With r2SCAN, we obtain for Ba$_2$CuScO$_4$ (P4/mmm) a magnetic moment of 0.00 μB/formula unit. With r2SCAN, we obtain for Sc$_4$ZrP$_5$ (P6$_3$/mmc) a magnetic moment of 0.00 μB/formula unit. With BLYP, we obtain for Co$_2$B (I4/mcm) a magnetic moment of 2.10 μB/formula unit. Calculations on Ru2AlO4 (Fd-3m) with PBEsol (remark: another spin order may be lower) yield a magnetic moment of 1.01 μB/formula unit. With r2SCAN, we obtain for CsSn$_2$(AsO$_4$)$_3$ (R-3c) a magnetic moment of 0.00 μB/formula unit. Calculations on Mn3Ga (P-6m2) with PBE (remark: doubtful; another spin order may be lower) yield a magnetic moment of 1.38 μB/formula unit. Calculations on CsRbMnI$_6$ (F-43m) with WC (remark: another spin order may be lower) yield a magnetic moment of 3.04 μB/formula unit. With r2SCAN+U, we obtain for Bi$_3$MnO$_7$ (Pm) (remark: the magnetic order is undecided) a magnetic moment of 3.00 μB/formula unit. With HSE06, we obtain for Ti$_2$Ag$_3$ (P4/nmm) (remark: other calculations of this phase find no net moment) a magnetic moment of 0.83 μB/formula unit. With r2SCAN, we obtain for Ti2BO (Cmcm) (remark: the magnetic order is undecided) a magnetic moment of 0.00 μB/formula unit. With r2SCAN+rVV10, we obtain for Rb$_3$Tl$_7$Bi$_4$ (C2/m) a magnetic moment of 0.00 μB/formula unit. With r2SCAN, we obtain for NaHgIn (P6$_3$/mmc) a magnetic moment of 0.00 μB/formula unit. Calculations on Sr8ZrTi7O24 (I4mm) with r2SCAN yield a magnetic moment of 0.00 μB/formula unit. With PBE, we obtain for Cs$_2$AgCoF$_6$ (Fm-3m) (remark: other calculations of this phase find no net moment) a magnetic moment of 3.64 μB/formula unit. With LDA, we obtain for CoNi$_3$ (P4/mmm) a magnetic moment of 3.37 μB/formula unit. With r2SCAN, we obtain for Mo$_2$B (P6$_3$/mmc) a magnetic moment of 0.00 μB/formula unit.